formula	space group	system	theory	remark	result
HfInZr6	P4/mmm, no. 123	-	GGA-PBEsol	-	density of states within about 0.4 eV of the Fermi level 1.188 states/eV per atom
O5V2	C2/m, no. 12	-	r²SCAN+D4	-	net moment 0.00 μB/atom
Cs2AgAuTe2	P-6m2	-	MACE-MPA-0 (machine-learned potential)	-	shear modulus (Hill average) 12.17 GPa; Young's modulus (Hill average) 31.03 GPa; elastic constant C11 57.20 GPa; elastic constant C12 26.96 GPa; elastic constant C13 7.14 GPa; elastic constant C33 29.35 GPa
AgAlGe2P4	I-4, no. 82	-	HSE06+D3	-	calculated band gap 1.62 eV
KTbP2O7·2H2O	P21/c, no. 14	-	r²SCAN	-	distance to the next valence band 0.00 eV
Ba2ZnGa4Ge3	P-4m2	-	r²SCAN	-	plasma frequency 4.70 eV; rms Fermi velocity 8.54 ×10⁵ m/s; resistivity times mean free path 20.8 ×10⁻¹⁶ Ω m²; lowest plasma frequency 1.26 eV; highest plasma frequency 5.69 eV; resistivity times mean free path along best axis 14.4 ×10⁻¹⁶ Ω m²
Ru4Sc3Ta	I4/mmm, no. 139	-	r²SCAN	-	density 9.31 g/cm³; energy above competing phases -2 meV/atom; cohesive energy 6.31 eV/atom; states at Fermi level 0.42 per eV per atom
S6TaW2	Cm, no. 8	sheet, 2 layers	r²SCAN+D3(BJ)	-	cleavage energy 0.51 J/m2
Cr2K3P3S12	P21/c, no. 14	-	HSE	it relaxed far from the starting structure; in its own antiferromagnetic order	net moment 0.00 μB/atom
FSY	Pnma, no. 62	at 300 K	r²SCAN	-	median speed (heat carriers along the best direction) 2.2 km/s; median lifetime (heat carriers along the best direction) 5.3 ps
C14H12CoN8	P-1	-	r²SCAN+rVV10	-	energy above hull 241 meV/atom; cohesive energy 5.06 eV/atom; density 1.74 g/cm³
TiRh2Zn	Fm-3m	-	r²SCAN	-	energy of formation -0.86 eV/atom
BrINiSe6	P1, no. 1	-	SCAN	doubtful: it includes the strain energy of another functional's geometry	energy of mixing from NiSe6Br2 and NiSe6I2 in the P-1 structure 2.044 meV/atom
La3Ni6Zn2	Im-3m, no. 229	-	r²SCAN	-	electrons outside the atoms per formula unit 0.06
Cu3Sb0.75Fe0.25S4	I-42m, no. 121	random alloy	r²SCAN	-	volume 18.9 Å³/atom
Ga6Mn2P	P21212, no. 18	-	r²SCAN	-	volume 16.6 Å³/atom
MgZnSe2	P3m1	F on Se's site, site 1b at 1/3 2/3 0.13, in the growth that favours it most	r²SCAN+rVV10 with HSE06 band edges	-	formation energy with Fermi level in mid gap 0.88 eV
CoGa5Ta	P4/mmm, no. 123	-	r²SCAN	-	reflectance (450 nm) 50 %; reflectance (550 nm) 49 %; reflectance (633 nm) 51 %; reflectance (650 nm) 52 %
SrLa2Bi9	P4/mmm	-	r²SCAN+rVV10	-	band centre from the Fermi level (filled shells, Bi 6p) -2.67 eV
Ba6Bi2NSb	P21/c, no. 14	-	r²SCAN shifted to the HSE06 gap with spin–orbit coupling	-	refractive index at long wavelengths 3.08; electronic permittivity 9.47; refractive index at 589 nm 3.69; birefringence at long wavelengths 0.127; birefringence at 589 nm 0.217; onset of direct absorption at 1 per μm 1.16 eV
β-N4Si3	P63/m, no. 176	(V_Si–C_Si) defect complex	HSE	some electrons of C_Si–v_Si(-6) may be the host's own; C_Si–v_Si(-6) may not be converged; C_Si–v_Si can rearrange into a lower defect	net spin moment (charge -6) 0 μB
RbS4SrV	P21/m, no. 11	-	r²SCAN+rVV10 shifted to the HSE06 gap	-	refractive index at long wavelengths 2.29; electronic permittivity 5.26; refractive index at 589 nm 2.53; birefringence at long wavelengths 0.086; birefringence at 589 nm 0.153; onset of direct absorption at 1 per μm 2.72 eV
O14Tl3V5	P31m, no. 157	(10-10) facet, outermost layer O, subsurface Tl, from the bulk band edges	HSE	-	surface ionization energy 7.80 eV
K2ScTe8Y	P422, no. 89	-	GGA-PBEsol	-	calculated band gap 0.00 eV